Computed values

Task: estimate the MS0 result for Sc2NiIn [P4/mmm].
Answer: density of states within about 0.2 eV of the Fermi level 0.528 states/eV per atom and mean Fermi velocity 5.210 10⁵ m/s

Task: estimate the DFT (PBEsol) result for Ni2Zr3Ge4 [C2/m].
Answer: density of states within about 0.2 eV of the Fermi level 0.500 states/eV per atom, shear modulus (Hill average) 58.93 GPa, Young's modulus (Hill average) 156.0 GPa, Poisson's ratio (Hill average) 0.324, longitudinal speed of sound in a polycrystal 5.385 km/s and transverse speed of sound in a polycrystal 2.748 km/s

Task: estimate the r2SCAN meta-GGA result for CsLiZnF6 [P312] ([11-20], [1-100] shear strain component = +3%).
Answer: density of states within about 0.2 eV of the Fermi level 1.111 states/eV per atom, energy relative to the unstrained cell 0.333 meV/atom and shear stress 0.236 GPa

Q: What does r2SCAN meta-GGA give for Ga4NAs3 [Cm] ([010], [100] shear strain component = +1.5%)?
A: The density of states within about 0.2 eV of the Fermi level is 0.029 states/eV per atom, the energy relative to the unstrained cell is 0.584 meV/atom and the shear stress is 0.640 GPa.

Q: What does DFT-LDA give for TaAl [Cmmm]?
A: The density of states within about 0.2 eV of the Fermi level is 0.351 states/eV per atom and the mean Fermi velocity is 5.775 10⁵ m/s.

Task: estimate the r2SCAN meta-GGA result for Ti2Fe2Ir2SnAl [P-4m2] (uniaxially strained by -1% along [110]).
Answer: density of states within about 0.2 eV of the Fermi level 0.295 states/eV per atom, spin polarisation near the Fermi level 82.90 %, largest spin moment on one atom 0.971 μB, energy relative to the unstrained cell 0.421 meV/atom and uniaxial stress, positive in tension -1.473 GPa

Q: What does r2SCAN meta-GGA give for Ti2CdC MAX phase?
A: The density of states within about 0.2 eV of the Fermi level is 0.530 states/eV per atom.

Q: What does DFT (PBEsol) give for Nb3Au2 [I4/mmm] (-1.2% equibiaxial strain in (001))?
A: The density of states within about 0.2 eV of the Fermi level is 0.688 states/eV per atom, the energy relative to the unstrained cell is 4.564 meV/atom and the mean in-plane stress, positive in tension is -3.484 GPa.

Task: estimate the r2SCAN meta-GGA result for CaTi2Au3 [P4/mmm].
Answer: density of states within about 0.2 eV of the Fermi level 0.770 states/eV per atom, spin polarisation near the Fermi level 15.97 % and largest spin moment on one atom 0.846 μB

Task: estimate the HISS result for Sr2Cd4AlInSi2 [C2] (at 1.5 GPa).
Answer: density of states within about 0.2 eV of the Fermi level 0.183 states/eV per atom

Task: estimate the OFR2 result for ordered Ta0.6Nb0.4 [R-3m].
Answer: density of states within about 0.2 eV of the Fermi level 1.311 states/eV per atom

Task: estimate the r2SCAN+SOC result for HfNbTi2N2 [Pm] (in the HfZrTi2N2 lattice).
Answer: density of states within about 0.2 eV of the Fermi level 0.458 states/eV per atom

Task: estimate the DFT (PBEsol) result for MnFe2Ni [P4/mmm] (-0.8% biaxial strain in the (001) plane) (remark: doubtful).
Answer: density of states within about 0.2 eV of the Fermi level 1.073 states/eV per atom, mean Fermi velocity 3.115 10⁵ m/s, spin polarisation near the Fermi level 6.87 %, largest spin moment on one atom 1.781 μB, energy relative to the unstrained cell 1.274 meV/atom and mean in-plane stress, positive in tension -2.728 GPa

Task: estimate the AM05 result for PdInF6 [P-1] (remark: doubtful: the average over energy may be far from the value at the Fermi level itself, and can even change the other way).
Answer: density of states within about 0.2 eV of the Fermi level 0.602 states/eV per atom

Q: What does rev-vdW-DF2 give for SrPdAuSi2 [I-4m2] (uniaxially strained by +2.4% along [110])?
A: The density of states within about 0.2 eV of the Fermi level is 0.439 states/eV per atom, the energy relative to the unstrained cell is 2.382 meV/atom and the uniaxial stress, positive in tension is 1.652 GPa.

Q: What does rVV10 give for Cu3Au-type PtCu3 (uniaxially strained by -1.5% along [110])?
A: The density of states within about 0.2 eV of the Fermi level is 0.467 states/eV per atom, the energy relative to the unstrained cell is 1.444 meV/atom and the uniaxial stress, positive in tension is -2.405 GPa.